DFT results

- P3SbSe2Y6 in C2/m, Mössbauer hyperfine parameters of 121Sb: r2SCAN Sb Mössbauer isomer shift with respect to InSb 1.54 mm/s, eQV_zz(Sb) -0.60 mm/s, EFG tensor eigenvalue Vzz for Sb 1.37 ×10²¹ V/m², asymmetry parameter of the electric field gradient at Sb 0.03
- Ti4MnSb2 in I4/mcm, 121Sb Mössbauer spectrum: r2SCAN Sb Mössbauer isomer shift with respect to InSb 1.12 mm/s, eQV_zz(Sb) -4.01 mm/s, EFG tensor eigenvalue Vzz for Sb 9.15 ×10²¹ V/m², asymmetry parameter of the electric field gradient at Sb 0.10
- ordered LaSb0.5P0.5 in R-3m, Mössbauer hyperfine parameters of 121Sb: r2SCAN+rVV10 Sb Mössbauer isomer shift with respect to InSb 0.97 mm/s, eQV_zz(Sb) 0.09 mm/s, EFG tensor eigenvalue Vzz for Sb -0.20 ×10²¹ V/m², asymmetry parameter of the electric field gradient at Sb 0.00
- Ba2GeSbTe5 in Cmc21, Mössbauer hyperfine parameters of 121Sb: r2SCAN+rVV10 Sb Mössbauer isomer shift with respect to InSb -6.59 mm/s, eQV_zz(Sb) 4.39 mm/s, EFG tensor eigenvalue Vzz for Sb -10.0 ×10²¹ V/m², asymmetry parameter of the electric field gradient at Sb 0.62
- Sr2CaSbO6 in P21/c, 121Sb Mössbauer spectrum: r2SCAN Sb Mössbauer isomer shift with respect to InSb 8.43 mm/s, eQV_zz(Sb) 0.84 mm/s, EFG tensor eigenvalue Vzz for Sb -1.91 ×10²¹ V/m², asymmetry parameter of the electric field gradient at Sb 0.76